Q: What does r2SCAN+rVV10 give for HfZrSnO5 (space group Cmc21)?
A: The volume of the unit cell is 485.1 Å³ and the number of formula units Z is 4.

Task: estimate the DFT-r2SCAN result for ZnScGaS4 (space group I-4).
Answer: unit cell volume (14 atoms) 318.5 Å³

Task: estimate the DFT (LDA) result for CsAuCdTe2 (space group Cmme).
Answer: volume of the unit cell (Z = 4) 671.0 Å³ and volume per atom 33.55 Å³

Q: What does EAM (force field) give for intermetallic Cu₅Co₃PtNi (space group P4mm, No. 99)?
A: The unit cell volume is 116.8 Å³ and the number of formula units Z is 1.

Q: What does DFT-r2SCAN give for Re4TcC3 (space group P3m1)?
A: The unit cell volume is 88.64 Å³, the number of formula units Z is 1 and the volume per atom is 11.08 Å³.

Task: estimate the PET-OMAD-S (machine-learned potential) result for γ-molybdenum monocarbide (space group P6̄m2, No. 187).
Answer: volume of the unit cell (2 atoms) 20.33 Å³

Q: What does DFT-r2SCAN give for Ag6 Ge3 P12 Sn7 (space group R3, No. 146)?
A: The volume of the conventional unit cell (hexagonal axes) is 1855 Å³ and the number of formula units Z is 3.

Task: estimate the DFT-r2SCAN result for the copper zinc sulfide CuZnS₂ (space group P4̄m2, No. 115).
Answer: unit-cell volume (Z = 1) 73.55 Å³ and volume per atom 18.39 Å³

Task: estimate the DFT-r2SCAN result for As2 Fe3 O8 (space group P1̄, No. 2).
Answer: volume of the conventional unit cell 162.7 Å³ and number of formula units Z 1

Task: estimate the DFT-r2SCAN result for the strontium yttrium copper oxide Sr₂YCu₃O₇ (space group Pmmm, No. 47).
Answer: volume of the conventional unit cell (13 atoms) 161.5 Å³ and volume per atom 12.42 Å³

Q: What does optB88-vdW give for S1 Se1 W1 (space group P6̄m2, No. 187)?
A: The volume of the unit cell is 118.7 Å³ and the number of atoms in the cell is 6.

Q: What does SevenNet-l3i5 (machine-learned potential) give for K2NiF4-type calcium orthogermanate?
A: The volume of the conventional unit cell (Z = 2) is 169.4 Å³.